Calculated properties

Ca3ScMoO6 (R-3c) / r2SCAN / bulk modulus: 120 GPa
Co2AlB2 (Cmmm), (110) surface, ending in Co over B / r2SCAN / tensile surface stress averaged over directions: 1.8 N/m
Ti4WMn5 (P4/mmm) / PBEsol (remark: without LO-TO splitting) / highest zone-center phonon frequency: 319 cm⁻¹
Na3MoH8 (I-42m) / r2SCAN / mean electron effective mass: 8.60 electron masses
Tb3CuAl3Ge2 (P-62m) / r2SCAN / states at the Fermi level per eV per atom of its element (Tb 5d): 0.57 / states at the Fermi level per eV per atom of its element (Cu 3d): 0.15 / states at the Fermi level per eV per atom of its element (Al 3p): 0.21 / states at the Fermi level per eV per atom of its element (Ge 4s): 0.019 / states at the Fermi level per eV per atom of its element (Ge 4p): 0.26
PrPd2Ge (Pnma) / r2SCAN / electrons per atom (filled shells, Pr 5d): 2.1 / band centre from the Fermi level (filled shells, Pr 5d): -2.75 eV / electrons per atom (filled shells, Pd 4d): 9.3 / band centre from the Fermi level (filled shells, Pd 4d): -3.41 eV / electrons per atom (filled shells, Ge 4s): 1.4 / band centre from the Fermi level (filled shells, Ge 4s): -9.24 eV
FeNiP (P-62m), +1.8% shear strain between [11-20] and [0001] / r2SCAN / density of states within about 0.2 eV of the Fermi level: 0.607 states/eV per atom / spin polarisation near the Fermi level: -38.38 % / largest spin moment on one atom: 2.384 μB / energy relative to the unstrained cell: 0.964 meV/atom / shear stress: 1.581 GPa
Rb2AgInBr6 (P21/c) / r2SCAN+rVV10 / mean electron effective mass: 0.38 electron masses